{"formula": "Y5AlTe4", "sg": "I4/m", "xc": "r2SCAN+rVV10", "ω_p [eV]": 3.47, "square root of the mean-square Fermi velocity [×10⁵ m/s]": 6.24, "product of resistivity and mean free path [×10⁻¹⁶ Ω m²]": 25.7, "smallest principal plasma frequency [eV]": 3.27, "largest principal value of ω_p [eV]": 3.85, "resistivity–mean free path product along the best axis [×10⁻¹⁶ Ω m²]": 21.1}
{"formula": "Hf2ZrCo", "sg": "Cmcm", "xc": "DFT-r2SCAN", "ω_p [eV]": 2.49, "square root of the mean-square Fermi velocity [×10⁵ m/s]": 2.01, "product of resistivity and mean free path [×10⁻¹⁶ Ω m²]": 17.6, "smallest principal plasma frequency [eV]": 1.66, "largest principal value of ω_p [eV]": 3.33, "resistivity–mean free path product along the best axis [×10⁻¹⁶ Ω m²]": 10.9}
{"formula": "ErPtZn", "sg": "Pnma", "xc": "DFT-r2SCAN", "ω_p [eV]": 4.21, "square root of the mean-square Fermi velocity [×10⁵ m/s]": 5.47, "product of resistivity and mean free path [×10⁻¹⁶ Ω m²]": 16.4, "smallest principal plasma frequency [eV]": 3.09, "largest principal value of ω_p [eV]": 4.95, "resistivity–mean free path product along the best axis [×10⁻¹⁶ Ω m²]": 11.2}
{"formula": "ordered ScPdGa1.5Al0.5", "sg": "Cm", "xc": "DFT-r2SCAN", "ω_p [eV]": 4.10, "square root of the mean-square Fermi velocity [×10⁵ m/s]": 5.18, "product of resistivity and mean free path [×10⁻¹⁶ Ω m²]": 16.0, "smallest principal plasma frequency [eV]": 3.59, "largest principal value of ω_p [eV]": 4.65, "resistivity–mean free path product along the best axis [×10⁻¹⁶ Ω m²]": 12.4}
{"formula": "La2Ni3RhSi4", "sg": "P-4m2", "xc": "DFT-r2SCAN", "ω_p [eV]": 3.32, "square root of the mean-square Fermi velocity [×10⁵ m/s]": 3.76, "product of resistivity and mean free path [×10⁻¹⁶ Ω m²]": 18.0, "smallest principal plasma frequency [eV]": 2.17, "largest principal value of ω_p [eV]": 3.76, "resistivity–mean free path product along the best axis [×10⁻¹⁶ Ω m²]": 14.2}
{"formula": "Ce3B2N4", "sg": "Immm", "xc": "DFT-r2SCAN", "ω_p [eV]": 1.29, "square root of the mean-square Fermi velocity [×10⁵ m/s]": 1.14, "smallest principal plasma frequency [eV]": 0.76, "largest principal value of ω_p [eV]": 1.73}
{"formula": "Fe2RhPt", "sg": "Cmmm", "xc": "DFT-r2SCAN", "ω_p [eV]": 4.26, "square root of the mean-square Fermi velocity [×10⁵ m/s]": 4.17, "product of resistivity and mean free path [×10⁻¹⁶ Ω m²]": 12.0, "smallest principal plasma frequency [eV]": 3.26, "largest principal value of ω_p [eV]": 5.73, "resistivity–mean free path product along the best axis [×10⁻¹⁶ Ω m²]": 6.95}
{"formula": "TiRh3", "sg": "P63/mmc", "xc": "DFT-r2SCAN", "ω_p [eV]": 5.12, "square root of the mean-square Fermi velocity [×10⁵ m/s]": 4.38, "product of resistivity and mean free path [×10⁻¹⁶ Ω m²]": 9.01, "smallest principal plasma frequency [eV]": 4.83, "largest principal value of ω_p [eV]": 5.66, "resistivity–mean free path product along the best axis [×10⁻¹⁶ Ω m²]": 7.69}
{"formula": "CaLaIr4", "sg": "F-43m", "xc": "DFT-r2SCAN", "ω_p [eV]": 3.18, "square root of the mean-square Fermi velocity [×10⁵ m/s]": 2.56, "product of resistivity and mean free path [×10⁻¹⁶ Ω m²]": 14.1}
{"formula": "ordered Mg1.5Zn0.5Pd", "sg": "P4/mmm", "xc": "DFT-r2SCAN", "ω_p [eV]": 6.92, "square root of the mean-square Fermi velocity [×10⁵ m/s]": 9.48, "product of resistivity and mean free path [×10⁻¹⁶ Ω m²]": 10.4, "smallest principal plasma frequency [eV]": 6.71, "largest principal value of ω_p [eV]": 7.02, "resistivity–mean free path product along the best axis [×10⁻¹⁶ Ω m²]": 9.68}
{"formula": "MnGa5", "sg": "I4/mcm", "xc": "DFT-r2SCAN", "ω_p [eV]": 3.82, "square root of the mean-square Fermi velocity [×10⁵ m/s]": 4.45, "product of resistivity and mean free path [×10⁻¹⁶ Ω m²]": 16.6, "smallest principal plasma frequency [eV]": 3.65, "largest principal value of ω_p [eV]": 4.14, "resistivity–mean free path product along the best axis [×10⁻¹⁶ Ω m²]": 15.5}
{"formula": "Ag7Zn5", "sg": "C2/m", "xc": "DFT-r2SCAN", "ω_p [eV]": 7.32, "square root of the mean-square Fermi velocity [×10⁵ m/s]": 11.6, "product of resistivity and mean free path [×10⁻¹⁶ Ω m²]": 11.1, "smallest principal plasma frequency [eV]": 6.95, "largest principal value of ω_p [eV]": 7.58, "resistivity–mean free path product along the best axis [×10⁻¹⁶ Ω m²]": 10.3}
{"formula": "LaPd15Bi4", "sg": "P4/mmm", "xc": "DFT-r2SCAN", "ω_p [eV]": 2.95, "square root of the mean-square Fermi velocity [×10⁵ m/s]": 3.27, "product of resistivity and mean free path [×10⁻¹⁶ Ω m²]": 21.3, "smallest principal plasma frequency [eV]": 1.58, "largest principal value of ω_p [eV]": 3.43, "resistivity–mean free path product along the best axis [×10⁻¹⁶ Ω m²]": 15.9}
{"formula": "HfZr2NiCu2Al3", "sg": "Amm2", "xc": "DFT-r2SCAN", "ω_p [eV]": 2.40, "square root of the mean-square Fermi velocity [×10⁵ m/s]": 2.82, "product of resistivity and mean free path [×10⁻¹⁶ Ω m²]": 26.3, "smallest principal plasma frequency [eV]": 1.48, "largest principal value of ω_p [eV]": 3.55, "resistivity–mean free path product along the best axis [×10⁻¹⁶ Ω m²]": 12.9}
{"formula": "La2RuCu", "sg": "P21/m", "xc": "DFT-r2SCAN", "ω_p [eV]": 3.55, "square root of the mean-square Fermi velocity [×10⁵ m/s]": 4.58, "product of resistivity and mean free path [×10⁻¹⁶ Ω m²]": 18.5, "smallest principal plasma frequency [eV]": 2.85, "largest principal value of ω_p [eV]": 4.01, "resistivity–mean free path product along the best axis [×10⁻¹⁶ Ω m²]": 14.5}
{"formula": "ordered Ba3BiI0.5Br1.5", "sg": "C2/m", "xc": "r2SCAN+rVV10", "ω_p [eV]": 2.53, "square root of the mean-square Fermi velocity [×10⁵ m/s]": 5.06, "product of resistivity and mean free path [×10⁻¹⁶ Ω m²]": 40.9, "smallest principal plasma frequency [eV]": 2.18, "largest principal value of ω_p [eV]": 2.84, "resistivity–mean free path product along the best axis [×10⁻¹⁶ Ω m²]": 33.7}
{"formula": "La2MnPt3Si4", "sg": "P-4m2", "xc": "DFT-r2SCAN", "ω_p [eV]": 3.04, "square root of the mean-square Fermi velocity [×10⁵ m/s]": 4.01, "product of resistivity and mean free path [×10⁻¹⁶ Ω m²]": 23.6, "smallest principal plasma frequency [eV]": 1.96, "largest principal value of ω_p [eV]": 3.46, "resistivity–mean free path product along the best axis [×10⁻¹⁶ Ω m²]": 18.7}
{"formula": "NiRhZnSn", "sg": "F-43m", "xc": "DFT-r2SCAN", "ω_p [eV]": 6.29, "square root of the mean-square Fermi velocity [×10⁵ m/s]": 6.03, "product of resistivity and mean free path [×10⁻¹⁶ Ω m²]": 8.03}
{"formula": "GdGa", "sg": "Cmcm", "xc": "DFT-r2SCAN", "ω_p [eV]": 3.39, "square root of the mean-square Fermi velocity [×10⁵ m/s]": 4.08, "product of resistivity and mean free path [×10⁻¹⁶ Ω m²]": 18.4, "smallest principal plasma frequency [eV]": 2.73, "largest principal value of ω_p [eV]": 3.93, "resistivity–mean free path product along the best axis [×10⁻¹⁶ Ω m²]": 14.5}
{"formula": "MgFe5", "sg": "F-43m", "xc": "DFT-r2SCAN", "ω_p [eV]": 4.86, "square root of the mean-square Fermi velocity [×10⁵ m/s]": 2.72, "product of resistivity and mean free path [×10⁻¹⁶ Ω m²]": 9.68, "spin polarization P of the electric current [%]": 71}
{"formula": "Y4ZnInAl2", "sg": "R-3m", "xc": "DFT-r2SCAN", "ω_p [eV]": 3.28, "square root of the mean-square Fermi velocity [×10⁵ m/s]": 5.09, "product of resistivity and mean free path [×10⁻¹⁶ Ω m²]": 25.6, "smallest principal plasma frequency [eV]": 3.10, "largest principal value of ω_p [eV]": 3.37, "resistivity–mean free path product along the best axis [×10⁻¹⁶ Ω m²]": 24.1}
{"formula": "Ba6NiAg3", "sg": "P21/c", "xc": "DFT-r2SCAN", "ω_p [eV]": 1.74, "square root of the mean-square Fermi velocity [×10⁵ m/s]": 2.62, "product of resistivity and mean free path [×10⁻¹⁶ Ω m²]": 45.8, "smallest principal plasma frequency [eV]": 1.46, "largest principal value of ω_p [eV]": 1.97, "resistivity–mean free path product along the best axis [×10⁻¹⁶ Ω m²]": 37.8}
{"formula": "Pt4CuSn", "sg": "C2/m", "xc": "DFT-r2SCAN", "ω_p [eV]": 5.87, "square root of the mean-square Fermi velocity [×10⁵ m/s]": 7.12, "product of resistivity and mean free path [×10⁻¹⁶ Ω m²]": 10.6, "smallest principal plasma frequency [eV]": 5.61, "largest principal value of ω_p [eV]": 6.05, "resistivity–mean free path product along the best axis [×10⁻¹⁶ Ω m²]": 9.64}
{"formula": "MgFeAl4", "sg": "Pmma", "xc": "DFT-r2SCAN", "ω_p [eV]": 3.84, "square root of the mean-square Fermi velocity [×10⁵ m/s]": 5.98, "product of resistivity and mean free path [×10⁻¹⁶ Ω m²]": 21.8, "smallest principal plasma frequency [eV]": 3.52, "largest principal value of ω_p [eV]": 4.36, "resistivity–mean free path product along the best axis [×10⁻¹⁶ Ω m²]": 17.1}
{"formula": "Pd3TlH", "sg": "Pm-3m", "xc": "DFT-r2SCAN", "ω_p [eV]": 2.75, "square root of the mean-square Fermi velocity [×10⁵ m/s]": 7.16, "product of resistivity and mean free path [×10⁻¹⁶ Ω m²]": 48.5}
{"formula": "Nb3Mo2Pd", "sg": "P4/mmm", "xc": "DFT-r2SCAN", "ω_p [eV]": 4.35, "square root of the mean-square Fermi velocity [×10⁵ m/s]": 3.60, "product of resistivity and mean free path [×10⁻¹⁶ Ω m²]": 11.6, "smallest principal plasma frequency [eV]": 4.20, "largest principal value of ω_p [eV]": 4.63, "resistivity–mean free path product along the best axis [×10⁻¹⁶ Ω m²]": 11.0}
{"formula": "Rh3S4", "sg": "Fd-3m", "xc": "DFT-r2SCAN", "ω_p [eV]": 1.50, "square root of the mean-square Fermi velocity [×10⁵ m/s]": 2.42, "product of resistivity and mean free path [×10⁻¹⁶ Ω m²]": 58.6}
{"formula": "Mg2Pd3In", "sg": "P-3m1", "xc": "DFT-r2SCAN", "ω_p [eV]": 6.72, "square root of the mean-square Fermi velocity [×10⁵ m/s]": 8.94, "product of resistivity and mean free path [×10⁻¹⁶ Ω m²]": 10.3, "smallest principal plasma frequency [eV]": 6.30, "largest principal value of ω_p [eV]": 6.93, "resistivity–mean free path product along the best axis [×10⁻¹⁶ Ω m²]": 9.74}
{"formula": "ZrMn4Ge6", "sg": "Fmm2", "xc": "DFT-r2SCAN", "ω_p [eV]": 1.44, "square root of the mean-square Fermi velocity [×10⁵ m/s]": 1.50, "product of resistivity and mean free path [×10⁻¹⁶ Ω m²]": 40.0, "smallest principal plasma frequency [eV]": 1.27, "largest principal value of ω_p [eV]": 1.68, "resistivity–mean free path product along the best axis [×10⁻¹⁶ Ω m²]": 33.6}
{"formula": "TaNb5W4", "sg": "P4/mmm", "xc": "DFT-r2SCAN", "ω_p [eV]": 7.04, "square root of the mean-square Fermi velocity [×10⁵ m/s]": 6.18, "product of resistivity and mean free path [×10⁻¹⁶ Ω m²]": 6.84, "smallest principal plasma frequency [eV]": 5.85, "largest principal value of ω_p [eV]": 7.56, "resistivity–mean free path product along the best axis [×10⁻¹⁶ Ω m²]": 5.89}
{"formula": "MnRh2Pt", "sg": "I-4m2", "xc": "DFT-r2SCAN", "ω_p [eV]": 4.24, "square root of the mean-square Fermi velocity [×10⁵ m/s]": 3.56, "product of resistivity and mean free path [×10⁻¹⁶ Ω m²]": 11.3, "smallest principal plasma frequency [eV]": 3.11, "largest principal value of ω_p [eV]": 4.70, "resistivity–mean free path product along the best axis [×10⁻¹⁶ Ω m²]": 9.76}
{"formula": "Ba2LaYS4", "sg": "P2/m", "xc": "r2SCAN+rVV10", "ω_p [eV]": 4.07, "square root of the mean-square Fermi velocity [×10⁵ m/s]": 6.78, "product of resistivity and mean free path [×10⁻¹⁶ Ω m²]": 20.9, "smallest principal plasma frequency [eV]": 3.98, "largest principal value of ω_p [eV]": 4.21, "resistivity–mean free path product along the best axis [×10⁻¹⁶ Ω m²]": 19.6}